MgMnW2O8 (P2) (1 + 1 superlattice) was studied in DFT-PBEsol (remark: not the ground state), where its frequency of the highest optical mode at Γ in the computed cell equals 847.1 1/cm and its maximum site-projected spin moment equals 4.056 Bohr magnetons.
Mg₂Zn₂SeS₃ (No. 5) was studied in DFT-PBEsol, where its frequency of the highest optical mode at Γ in the computed cell equals 345.6 1/cm and its alloy formation enthalpy from the I4̄2d parent compounds MgZnSe₂ and MgZnS₂ equals 4.117 meV atom⁻¹.